Computed values

Calculations on a S–O defect pair (S(C)–Oᵢ) in 4H-silicon carbide (P6₃mc, no. 186) with r²SCAN (remark: at or just beyond a band edge in HSE06) yield a (0/−1) charge transition level above the VBM of 2.71 eV. With HSE06, we obtain for a Ca vacancy (VCa) in CaZn₃O₄ (Cm, no. 8) (remark: further charges may be stable) a (−1/−2) charge transition level above the VBM of 1.87 eV and a (−1/−2) charge transition level below the CBM of 1.15 eV. With r2SCAN with HSE06 band edges, we obtain for a Sb-on-Mg antisite defect (SbMg) in schafarzikite-type MgSb₂O₄ a (+3/+1) charge transition level above the VBM of 1.79 eV, a (+3/+1) charge transition level below the CBM of 1.63 eV, a (+1/−1) charge transition level above the VBM of 2.85 eV and a (+1/−1) charge transition level below the CBM of 0.57 eV. With HSE06, we obtain for a Se-on-Al antisite defect (SeAl) in chalcopyrite copper aluminum diselenide a (−2/−3) charge transition level above the VBM of 2.06 eV and a (−2/−3) charge transition level below the CBM of 0.22 eV. Calculations on an O interstitial (Oᵢ) in orthorhombic antimony trioxide (Pccn, no. 56) with DD-RSH-CAM (remark: further charges may be stable) yield a (0/−2) charge transition level above the VBM of 2.09 eV and a (0/−2) charge transition level below the CBM of 1.76 eV. Calculations on a N-for-S substitution (NS) in GaPSeS₃ (P1, no. 1) (Wyckoff site 1a, x = 0.36, y = 0.86, z = 0.26) with r2SCAN with HSE06 band edges (remark: further charges may be stable) yield a (0/−1) charge transition level above the VBM of 0.92 eV and a (0/−1) charge transition level below the CBM of 2.22 eV. Calculations on H in an interstitial position (Hᵢ) in barium aluminum niobate (Ba₂AlNbO₆) (Fm3̄m, no. 225) with r2SCAN with HSE06 band edges (remark: further charges may be stable) yield a (+1/0) charge transition level above the VBM of 3.67 eV. Calculations on a S vacancy (VS) in Ba₂TiS₄ (P2₁/m, no. 11) (4f position, fractional coordinates -0.01, 0.01, 0.72) with DD-RSH-CAM (remark: further charges may be stable) yield a (+2/+1) charge transition level above the VBM of 1.71 eV, a (+2/+1) charge transition level below the CBM of 2.29 eV, a (+1/0) charge transition level above the VBM of 3.14 eV and a (+1/0) charge transition level below the CBM of 0.87 eV. With r2SCAN+rVV10 with HSE06 band edges, we obtain for a N-for-Se substitution (NSe) in Zr₂SeS₃ (C2/m, no. 12) a (0/−1) charge transition level above the VBM of 0.01 eV and a (0/−1) charge transition level below the CBM of 1.33 eV. With HSE06, we obtain for Cu vacancy in Cu2SiS3 (Cmc21) a (0/−1) charge transition level above the VBM of 0.12 eV and a (0/−1) charge transition level below the CBM of 2.34 eV. With DD-RSH-CAM, we obtain for a Sn-for-In substitution (SnIn) in Sr₂In₂O₅ (C2/m, no. 12) a (+1/0) charge transition level above the VBM of 4.15 eV and a (+1/0) charge transition level below the CBM of 0.02 eV. With PBE0, we obtain for Al on Mg's site next to Li on Mg's site in MgO (Fm-3m) a (+1/0) charge transition level above the VBM of 0.43 eV. Calculations on a Ga interstitial (Gaᵢ) in monoclinic GaAlO₃ (C2/m, no. 12) with HSE06 yield a (+3/+1) charge transition level above the VBM of 3.39 eV and a (+3/+1) charge transition level below the CBM of 1.80 eV. With r2SCAN+rVV10 with HSE06 band edges, we obtain for a Li-for-Mg substitution (LiMg) in Sr₂MgSb₂ (Cmc2₁, no. 36) a (0/−1) charge transition level above the VBM of 0.05 eV and a (0/−1) charge transition level below the CBM of 1.32 eV. Calculations on H in an interstitial position (Hᵢ) in HfSnSi₂O₇ (C2, no. 5) with HSE06 yield a (+1/−1) charge transition level above the VBM of 2.13 eV and a (+1/−1) charge transition level below the CBM of 2.03 eV. With HSE06, we obtain for Si vacancy in Ca3Si8P14 (P21/c) (site 4e at 0.08 0.19 0.46) (remark: further charges may be stable) a (+1/0) charge transition level above the VBM of 0.05 eV and a (+1/0) charge transition level below the CBM of 1.47 eV.